Calculated properties

## strontium gallium oxide (Sr3Ga2O6) (space group I4/mmm), Sm_Sr defect, Wyckoff site 2a, x = 0, y = 0, z = 0
DFT-HSE06 results
remark: 4f levels left out
(0/+) defect level above the top of the valence band: 2.83 eV
(0/+) defect level below the bottom of the conduction band: 0.02 eV

## HgCd2SeS2 (space group Cmc21), In_Cd defect
DD-RSH-CAM results
(0/+) defect level above the top of the valence band: 1.79 eV
(0/+) defect level below the bottom of the conduction band: 0.01 eV

## CaMgSi2O6 (space group C2/c), V_Mg defect
DFT-HSE06 results
(2-/-) defect level above the top of the valence band: 2.09 eV
(2-/-) defect level below the bottom of the conduction band: 4.41 eV

## barium magnesium arsenide (BaMg5As4) (space group P-3m1), C_As defect, Wyckoff 2d, x = 1/3, y = 2/3, z = 0.39
r2SCAN with HSE06 band edges results
(-/0) defect level above the top of the valence band: 0.01 eV
(-/0) defect level below the bottom of the conduction band: 1.37 eV